Calculated properties

## CaBi6V4O20 in P-1, O vacancy (Vac(O)), 2i site, fractional coordinates 0.06, 0.81, 0.42, growth regime where this defect forms most readily
r2SCAN with HSE06 band edges results
remark: further charges may be stable
ΔEf(q = +2) with the Fermi energy at the VBM: -4.12 eV
ΔEf(q = 0) with the Fermi energy at the VBM: 2.30 eV

## Ag2SnTeSe2 in Cmc21, Ag vacancy (V(Ag)), at the defect's most favorable μ limit
r2SCAN+rVV10 with HSE06 band edges results
ΔEf(q = 0) with the Fermi energy at the VBM: 0.69 eV
ΔEf(q = -1) with the Fermi energy at the VBM: 0.76 eV

## orthorhombic KCaF3 in Pnma, La-for-Ca substitution (La(Ca)), at the defect's most favorable μ limit
r2SCAN with HSE06 band edges results
ΔEf(q = +1) with the Fermi energy at the VBM: -6.42 eV
ΔEf(q = 0) with the Fermi energy at the VBM: 1.68 eV
ΔEf(q = -1) with the Fermi energy at the VBM: 10.48 eV

## c-BP, N-for-P substitution (N(P)), at the defect's most favorable μ limit
r2SCAN with HSE06 band edges results
ΔEf(q = 0) with the Fermi energy at the VBM: 3.09 eV
ΔEf(q = -1) with the Fermi energy at the VBM: 5.92 eV